Computed values

MgZrCu (No. 129), keeping the MgZrAg lattice / PBEsol / (ρλ)_c 18.00 10⁻¹⁶ Ω m²